Calculated properties

Within PET-OMat, on slabs that it relaxed and DFT didn't, BaBi2O6 (P-31m, #162) (face: (0 0 1)) is found to have a mean surface energy of the equilibrium shape, from slabs that a learned potential alone relaxed of 0.60 J/m², a share of the equilibrium shape on its main form of face, from slabs that a learned potential alone relaxed of 41 %, a flatness of the equilibrium shape, from slabs that a learned potential alone relaxed of 1.11, an elongation of the equilibrium shape, from slabs that a learned potential alone relaxed of 1, a sphericity of the equilibrium shape, from slabs that a learned potential alone relaxed of 0.94 and a share of the equilibrium shape on {001}, from slabs that a learned potential alone relaxed of 10 %.
Within PET-OMat, on slabs that it relaxed and DFT didn't, Mg2Hf3 (P-3m1, #164) (face: (0 0 1)) is found to have a mean surface energy of the equilibrium shape, from slabs that a learned potential alone relaxed of 1.04 J/m², a share of the equilibrium shape on its main form of face, from slabs that a learned potential alone relaxed of 39 %, a flatness of the equilibrium shape, from slabs that a learned potential alone relaxed of 1.69, an elongation of the equilibrium shape, from slabs that a learned potential alone relaxed of 1, a sphericity of the equilibrium shape, from slabs that a learned potential alone relaxed of 0.89 and a share of the equilibrium shape on {001}, from slabs that a learned potential alone relaxed of 39 %.